non-crystalline silicon boron oxynitride (B/(Si+B) = 0.17, N/(N+O) = 0.52)
functional: r2SCAN with HSE06's shift
remark: a learned potential made the glass
calculated Tauc gap energy ET: 5.00 eV
refractive index (633 nm): 1.774

SrIr2Si2 (space group #139)
functional: PET-OMat-S (machine-learned potential)
Voigt–Reuss–Hill shear modulus: 80.98 GPa
Hill-averaged Young's modulus: 193.3 GPa
elastic tensor component C11: 263.5 GPa
elastic tensor component C12: 96.03 GPa
elastic tensor component C13: 55.03 GPa
elastic tensor component C33: 110.5 GPa

KBa5BiZn3Ge5O21 (space group P21)
functional: r2SCAN+U
net magnetic moment μ: 0.00 μ_B/atom

ordered Si0.5Ge0.25Sn0.25 (space group #42), In on the Si site (InSi), substituted fraction x = 1/16
functional: hybrid DFT (HSE06)
remark: doubtful: it includes the strain energy of another functional's geometry
substitutional energy: 0.64 eV

MgZnS2 (space group R3m)
functional: DFT (r2SCAN)
maximum longitudinal piezoelectric stress coefficient: 0.25 C/m2
max. longitudinal piezo coefficient d: 3.4 pC/N
maximum piezoelectric strain constant in shear: 6.4 pC/N
absolute value of the hydrostatic piezoelectric modulus dh: 0.0 pC/N
maximum longitudinal piezoelectric voltage coefficient: 50.0 mV m/N
highest thickness coupling coefficient k_t²: 0.8 %

ScAgC (space group Ama2)
functional: DFT (r2SCAN)
heat of formation: -0.37 eV atom⁻¹

GeS2 (space group #122), self-trapped hole (STH)
functional: DFT (r2SCAN)
remark: no self-trapped carrier was found
polaron self-trapping energy: 0.00 eV

Ce2CdN2Se2 (space group #137)
functional: r2SCAN+SOC
spin splitting of the valence band: 0.00 meV
k-linear spin-splitting coefficient of the valence band: 0.00 eV Å
conduction-band spin splitting: 0.00 meV
conduction-band spin-splitting coefficient α: 0.00 eV Å

α-PbO2-type TiO2
functional: DFT (r2SCAN)
median of the optical transition energies: 5.554 eV

Mg3Si2As4 (space group #15)
functional: hybrid DFT (HSE06)
calculated VBM–CBM gap: 1.19 eV

Y2AgAl (space group #225)
functional: DFT (r2SCAN)
dNN(Y–Ag): 3.15 Å
dNN(Y–Al): 3.15 Å

Ba2Pt3InGa4 (space group #115)
functional: DFT (r2SCAN)
average net Bader charge per Ba atom: 1.28 e
average net Bader charge per Pt atom: -1.26 e
average net Bader charge per In atom: 0.10 e
average net Bader charge per Ga atom: 0.28 e

CsRbCaBr4 (space group #107)
functional: PET-MAD-S 1.6 (machine-learned potential)
remark: without LO-TO splitting
top zone-centre optical mode: 226 cm⁻¹

CdSn12Te10S3 (space group R3), temperature: 300, bands: hse06, carriers: holes, doping: 19
functional: strained cells' levels (r2SCAN, without spin-orbit coupling)
hole deformation potential Ξh: 3.0 eV

Ag (001)/N-terminated tungsten carbide-structured TaN (10−12)
functional: r2SCAN+rVV10
interfacial cleavage energy: 1.25 J m⁻²
work of adhesion Wad (at most 2γ_metal): 1.25 J m⁻²
equilibrium contact angle: 91.9 degrees
interfacial distance: 1.87 Å

Tl2S3 (space group Cmc21)
functional: r2SCAN+rVV10
electron DOS mass mde: 0.31 m_e
effective density of states in the conduction band at 300 K: 4.3e+18 cm^-3
energy difference between the first and second conduction bands: 0.56 eV
effective mass of a hole (m*h): 1.6 m_e
hole DOS effective mass: 3.0 m_e
VB effective density of states at 300 K: 1.3e+20 cm^-3